Simulation summary

crystal, symmetry, theory, remark, bulk modulus [GPa]
ZrRhPdPt, Pmmm, PBEsol, -, 229
Na2ZnSnS4, I-42m, PET-OMat-S (machine-learned potential), -, 36
Al2Te2ClBr, Cm, PET-OMAD-S+D3(BJ) (machine-learned potential), -, 19
Ni12Cu4Zn6PbBi2, P4/mmm, r2SCAN, -, 90
CaZn2, Imma, PBE0, -, 44
MgGa2Se4, Fd-3m, AM05, -, 61
Zr8FeCoZn2, I4/mmm, PET-OMat-S (machine-learned potential), -, 101
Li4Sr2MgGe2N6, C2/m, r2SCAN, -, 92
La2RhIr3, R-3m, r2SCAN, -, 176
GdCoSi, P4/nmm, r2SCAN, -, 92
Sr2Mg12Sn7, P-3, r2SCAN, -, 44
Ho2Sn2O7, Fd-3m, r2SCAN, -, 191
Hg2Cd4SeTe5, P3m1, PBEsol, -, 42
Sc4Rh3Al, P4/mmm, r2SCAN, -, 127
Pb7S2SeTe4, R3m, PBEsol, -, 50
CrFe2Rh, I4/mmm, r2SCAN, doubtful, 163